First-principles data

Within HSE06, kalsilite AlKO4Si (P31c, #159) is found to have a net magnetic moment of 0.00 μB/formula unit. HfSeS (P21/m) was studied in r²SCAN, where its net magnetic moment equals 0.00 μB per formula unit. Within HSE06, trigonal MnO6PbTe (P312, #149) (remark: not the ground state) is found to have a net moment of 3.00 μB/formula unit. tetragonal NSc3V5 (P4/mmm, #123) was studied in r²SCAN (remark: the magnetic order is undecided), where its magnetic moment equals 0.00 μB per formula unit.